DFT results

Mg2CdTeSe2 [Cmc21] by B3LYP → cell volume (24 atoms) 727.0 Å³
GaAl2 [C2/m] by DFT (PBEsol) → cell volume (12 atoms) 200.3 Å³